Simulation summary

[DFT-r2SCAN] Sc8PSe4S3 in R-3m: shear modulus = 54.6 GPa, Young's modulus = 137 GPa, Poisson ratio = 0.26, density = 4.34 g/cm³, hydrostatic bulk modulus = 94.2 GPa, universal anisotropy index = 0.96
[DFT-r2SCAN] ZnAuPtMn in I-4m2: formation energy = -0.5 eV per atom
[r2SCAN+rVV10] RuCd7Hg8Te8Se8 in P1: density = 6.88 g/cm³, energy above competing phases = 127 meV/atom, cohesive energy = 2.29 eV/atom, states at Fermi level = 0.00 per eV per atom
[DFT-PBEsol] MgZnO2 in P4/mmm, +1.5% uniaxial strain along [110]: energy relative to the unstrained cell = 1.183 meV/atom, uniaxial stress, positive in tension = 2.742 GPa
[DFT-r2SCAN] Cu3Ca2 in Cmce: absorption of a small sphere in water (400 to 700 nm) = 32 μm²/μm³, absorption of a small sphere in water (700 to 1350 nm) = 4.7 μm²/μm³
[DFT-r2SCAN] Ti4N2PSb in P-6m2: density of states within about 0.4 eV of the Fermi level = 0.521 states/eV per atom
[DFT-r2SCAN] WReSi2 in P-6m2, (11-20) surface: work function = 4.6 eV
[r2SCAN with HSE06 band edges] beta-B2O3 in Cmc21, C on O's site, site 8b at 0.21 0.13 0.35, in the growth that favours it most (remark: further charges may be stable): formation energy with Fermi level in mid gap = 1.88 eV